{"formula": "HfSnO4", "sg": "Cmmm", "case": "Al on Sn's site, in the growth that favours it most", "xc": "r2SCAN with HSE06 band edges", "midgap formation energy [eV]": 1.13}
{"formula": "AlGa3P4", "sg": "I-42m, no. 121", "case": "C-on-P substitution (CP), in the growth that favours it most", "xc": "r2SCAN with HSE06 band edges", "midgap formation energy [eV]": 1.24}
{"formula": "CsSb(PO4)2", "sg": "P-3", "case": "Cs vacancy, in the growth that favours it most", "xc": "r2SCAN with HSE06 band edges", "remark": "further charges may be stable", "midgap formation energy [eV]": 0.75}
{"formula": "AgPSr", "sg": "P63/mmc, no. 194", "case": "P interstitial (P_i), in the growth that favours it most", "xc": "r2SCAN with HSE06 band edges", "remark": "further charges may be stable", "midgap formation energy [eV]": 1.06}
{"formula": "Cd3S2Te", "sg": "Fdd2, no. 43", "case": "In-on-Cd substitution (InCd), site 16b at 0.02 0.08 0.51, in the growth that favours it most", "xc": "r2SCAN+rVV10 with HSE06 band edges", "midgap formation energy [eV]": -0.37}
{"formula": "kesterite Ag2SnTe4Zn", "case": "antisite Ag on the Zn sublattice (AgZn), in the growth that favours it most", "xc": "r2SCAN+rVV10 with HSE06 band edges", "midgap formation energy [eV]": 0.21}
{"formula": "SSeZn2", "sg": "R3m, no. 160", "case": "F-on-S substitution (FS), in the growth that favours it most", "xc": "r2SCAN with HSE06 band edges", "midgap formation energy [eV]": 1.04}
{"formula": "1T-hafnium disulphide", "sg": "P-3m1, no. 164", "case": "La-on-Hf substitution (LaHf), in the growth that favours it most", "xc": "r2SCAN+rVV10 with HSE06 band edges", "remark": "further charges may be stable", "midgap formation energy [eV]": 1.81}
{"formula": "half-Heusler CoHfSb", "case": "Sn-on-Sb substitution (SnSb), in the growth that favours it most", "xc": "r2SCAN with HSE06 band edges", "midgap formation energy [eV]": -0.29}
{"formula": "Ruddlesden-Popper HfO4Sr2", "case": "La-on-Sr substitution (LaSr), in the growth that favours it most", "xc": "r2SCAN with HSE06 band edges", "remark": "further charges may be stable; The perfect crystal gains by a distortion that a defect or a carrier set off in another calculation, so it is probably unstable at 0 K, and these numbers are for the undistorted form", "midgap formation energy [eV]": -1.46}
{"formula": "AlSiP3", "sg": "Pnma", "case": "Ge on P's site, site 8d at 0.11 0.06 0.61, in the growth that favours it most", "xc": "r2SCAN with HSE06 band edges", "midgap formation energy [eV]": 1.40}
{"formula": "Fr3LuO8P2", "sg": "P-3m1, no. 164", "case": "Sm-on-Lu substitution (SmLu), in the growth that favours it most", "xc": "r2SCAN with HSE06 band edges", "remark": "Its formation energy is below zero at every Fermi level, so either the crystal takes up this defect in bulk, or a competing phase that would limit it isn't listed", "midgap formation energy [eV]": -0.16}
{"formula": "GeN6Sr7", "sg": "Pbcn, no. 60", "case": "La-on-Sr substitution (LaSr), site 8d at 0.2 0.39 0.12, in equilibrium with the phases into which the crystal would decompose", "xc": "r2SCAN with HSE06 band edges", "midgap formation energy [eV]": -0.27}
{"formula": "inverse spinel magnesium gallium oxide", "sg": "P4122, no. 91", "case": "missing Mg atom (VMg), in the growth that favours it most", "xc": "r2SCAN with HSE06 band edges", "midgap formation energy [eV]": 3.08}
{"formula": "In2MoO6", "sg": "P42/mnm, no. 136", "case": "Sn-on-In substitution (SnIn), in the growth that favours it most", "xc": "r2SCAN with HSE06 band edges", "remark": "further charges may be stable; Its formation energy is below zero at every Fermi level, so either the crystal takes up this defect in bulk, or a competing phase that would limit it isn't listed", "midgap formation energy [eV]": -1.46}
{"formula": "Bi3InO6", "sg": "R-3, no. 148", "case": "Bi interstitial (Bi_i), in the growth that favours it most", "xc": "r2SCAN with HSE06 band edges", "remark": "further charges may be stable", "midgap formation energy [eV]": 2.51}